Crystal & Symmetry & Theory & Unit-cell volume (18 atoms) [Å³] \\
\hline
Sr$_{2}$B$_{2}$O$_{5}$ & Immm & MACE-MPA-0 (machine-learned potential) & 289.7 \\